DFT results

[r2SCAN] antifluorite Mg₂Si: unit-cell volume = 253.3 Å³, number of formula units Z = 4
[r2SCAN] orthorhombic Nb₃VC₂N₂ in Pmm2, No. 25: volume of the unit cell (Z = 1) = 84.58 Å³
[vdW-DF-cx] tetragonal K₂AlH₅ in P4/mmm, No. 123: cell volume V = 122.1 Å³, number of atoms in the cell = 8
[PW91] HgMnSe2 in R3m: unit cell volume (hexagonal axes) = 336.4 Å³, number of atoms in the cell = 12, volume per atom = 28.03 Å³